{"compound": "TlO3Cl(11-20) surface", "space_group": "R3m, No. 160", "system": "film thickness 11.9 Å", "method": "DFT-HSE06", "surface EA [eV]": 1.78}
{"compound": "C8H10BLiO10", "space_group": "P-1, No. 2", "method": "r²SCAN+rVV10", "elastic modulus c45 [GPa]": 1.6, "elastic modulus c46 [GPa]": 1.3, "elastic modulus c56 [GPa]": 0.7}